MoW₃Ir₂Cu₂ (C222) was studied in r2SCAN meta-GGA, where its mean atomic volume equals 14 Å3/atom.

Within r2SCAN meta-GGA, CrNi₉Al₂ (P4/mmm) is found to have a 11 component of the elastic stiffness tensor in Voigt notation of 283 GPa, a 12 component of the elastic stiffness tensor in Voigt notation of 161 GPa, a 13 component of the elastic stiffness tensor in Voigt notation of 159 GPa, a 33 component of the elastic stiffness tensor in Voigt notation of 281 GPa, a 44 component of the elastic stiffness tensor in Voigt notation of 145 GPa and a 66 component of the elastic stiffness tensor in Voigt notation of 145 GPa.